DFT results

Q: What does r²SCAN give for V15Al (space group Pm-3m)?
A: The partial DOS of V 3d states at E_F per eV and V atom is 0.90 and the partial DOS of Al 3p states at E_F per eV and Al atom is 0.37.

Task: estimate the r²SCAN result for Fe-Co-B metallic glass (33 at.% Co and 28 at.% B, balance Fe) (remark: a learned potential made the glass; this method failed its lab check).
Answer: phononic thermal conductivity k_ph at 300 K 0.90 W m⁻¹ K⁻¹